Simulation summary

crystal	symmetry	method	result
Ra₃Os₂O₉	#166	hybrid DFT (HSE06)	calculated min. direct gap 1.09 eV
CaRhIn₆	#123	DFT (r2SCAN)	modulus of elasticity in shear 22.3 GPa; Young's modulus of elasticity 59.5 GPa; Poisson's coefficient ν 0.33; ρ 6.92 g/cm^3; bulk modulus B 59.8 GPa; AU 0.08